{"compound": "Pb4SSe2Te", "space_group": "F222", "method": "DFT (LDA)", "remark": "doubtful: it includes the strain energy of another functional's geometry", "formation energy [eV per atom]": -0.4}
{"compound": "SnUN", "space_group": "P4/nmm", "method": "DFT (r2SCAN)", "V/N [Å³ per atom]": 21}
{"compound": "MoLiRbCl6", "space_group": "C2", "method": "r2SCAN+U+rVV10", "theoretical minimum vertical gap between the valence and conduction bands [eV]": 1.26}
{"compound": "Cu2CaCs3F9", "space_group": "C2", "method": "r2SCAN+U", "formation energy [eV per atom]": -2.8}
{"compound": "Na2CuNiF6", "space_group": "P21/c", "method": "r2SCAN+U", "formation energy [eV per atom]": -2.5}
{"compound": "platinum digermanide", "space_group": "Pnnm", "method": "DFT (PBEsol)", "calculated density [g/cc]": 10.80, "energy above the convex hull of competing phases [meV per atom]": -11, "N(E_F) [per eV per atom]": 0.34}
{"compound": "Fe2CuRbCl8", "space_group": "C2/m", "method": "r2SCAN+U+rVV10", "electron effective mass m_e* along the b direction [m0]": 2.2}
{"compound": "C10H16O4S2", "space_group": "P-1", "method": "r2SCAN+rVV10", "electron effective mass m* [m0]": 3.70}